{"compound": "GaAlBAs3", "space_group": "Imm2", "system": "(010) surface, 11.3 Å film", "method": "HSE06 hybrid DFT", "surface ionization energy [eV]": 5.1}
{"compound": "AgHg2BS4", "space_group": "Pmn21, no. 31", "system": "(100)-oriented surface, terminated by AgBS2 over S, from the bulk band edges", "method": "HSE06 hybrid DFT", "surface ionization energy [eV]": 6.3}
{"compound": "HgCdSe2", "space_group": "Pmn21, no. 31", "system": "(010)-oriented surface, terminated by half a layer of HgSe over HgSe, from the bulk band edges", "method": "HSE06 hybrid DFT", "surface ionization energy [eV]": 5.9}
{"compound": "InAlAs2", "space_group": "R3m, no. 160", "system": "(01-18)-oriented surface, terminated by As over InAlAs, from the bulk band edges", "method": "r²SCAN+rVV10", "surface ionization energy [eV]": 5.2}
{"compound": "wurtzite lithium fluoride", "system": "(10-10)-oriented surface", "method": "r2SCAN meta-GGA", "surface ionization energy [eV]": 8.2, "experimental value": "LiF (Fm-3m): surface ionisation energy 12 eV (approximate value, top of F 2p valence band)"}
{"compound": "RbHgF2Br", "space_group": "P21/m, no. 11", "system": "(110)-oriented surface, d_slab = 3.9 Å", "method": "HISS", "surface ionization energy [eV]": 8.4}
{"compound": "Ca2InSbN4", "space_group": "Pmn21, no. 31", "system": "(230)-oriented surface", "method": "r2SCAN meta-GGA", "surface ionization energy [eV]": 4.0}
{"compound": "melilite-type Pr2Be2GeO7", "system": "(201)-oriented surface, terminated by 2 O over O, from the bulk band edges", "method": "r2SCAN meta-GGA", "remark": "4f levels left out", "surface ionization energy [eV]": 6.3}